DFT results

Q: What does HSE06+D3 give for molybdenum borocarbide (Cmcm)?
A: The G$_{iso}$ is 233 GPa, the Young's modulus of a randomly oriented polycrystal is 580 GPa, the ν$_{iso}$ is 0.245, the stiffness matrix element C11 is 646 GPa, the stiffness matrix element C12 is 234 GPa and the stiffness matrix element C13 is 250 GPa.
As measured, Mo2BC (Cmcm) has a Young's modulus of 460 GPa (orthorhombic).